According to DFT-r2SCAN, PdCoSe$_3$ in P$\bar{1}$ has a conventional cell volume (Z = 2) of 191.8 Å³ and a volume per atom of 19.18 Å³.

According to DFT-PBEsol, Ga4N3As in Cm has a conventional cell volume (16 atoms) of 221.5 Å³ and a volume per atom of 13.84 Å³.

According to DFT-PBE, TaSn$_2$LaO$_6$ in C2/m has a conventional cell volume of 319.8 Å³ and a number of formula units Z of 2.

According to r2SCAN+rVV10, MgSO$_4$·4H$_2$O in P1 has a conventional cell volume of 152.3 Å³ and a number of formula units Z of 1.